Calculated properties

Q: What does r2SCAN give for Sc6SnSe3 (space group P2_1/m, No. 11)?
A: The Sc 3d orbital occupancy per atom is 2.0, the normalized first moment of the occupied Sc 3d projected density of states about EF is -1.92 eV, the Sn 5s orbital occupancy per atom is 1.4, the normalized first moment of the occupied Sn 5s projected density of states about EF is -7.84 eV, the Sn 5p orbital occupancy per atom is 3.4 and the normalized first moment of the occupied Sn 5p projected density of states about EF is -2.36 eV.

Task: estimate the r2SCAN result for Ni6CuGa3 (space group P21/m).
Answer: Ga 4p orbital occupancy per atom 2.5 and normalized first moment of the occupied Ga 4p projected density of states about EF -4.48 eV

Task: estimate the r2SCAN result for Rb3VO3Se (space group P21/m).
Answer: Se 4p orbital occupancy per atom 5.1 and centre of gravity of the occupied Se 4p states with respect to the top of the valence band -0.70 eV

Task: estimate the r2SCAN result for La3Pd8Cu (space group R3m, No. 160).
Answer: La 5d orbital occupancy per atom 2.1, normalized first moment of the occupied La 5d projected density of states about EF -2.86 eV, La 4f orbital occupancy per atom 0.2, normalized first moment of the occupied La 4f projected density of states about EF -2.41 eV, Pd 4d orbital occupancy per atom 9.3 and normalized first moment of the occupied Pd 4d projected density of states about EF -2.98 eV